With DFT (r2SCAN), we obtain for GaF (space group Pbcm) a unit-cell volume (8 atoms) of 137.8 Å³ and a volume per atom of 17.22 Å³.
With rev-vdW-DF2, we obtain for NbPBr (space group P3m1) a unit-cell volume (Z = 1) of 64.67 Å³ and a volume per atom of 21.56 Å³.
Calculations on NaCrSnS4 (space group Pm, monoclinic) with DFT (r2SCAN) yield a unit-cell volume (Z = 1) of 155.0 Å³ and a volume per atom of 22.14 Å³.
Calculations on Cs2NaTiF6 (space group C2/m) with r2SCAN+U yield a unit-cell volume (Z = 4) of 700.8 Å³.